DFT results

compound; space group; method; result
Mg4Cr3O13; I-42m; DFT (PBE); volume of the conventional unit cell (40 atoms) 653.2 Å³
rhombohedral BiNbLi2O6; R-3, rhombohedral; DFT (PBEsol); volume of the conventional unit cell (hexagonal axes, 30 atoms) 336.6 Å³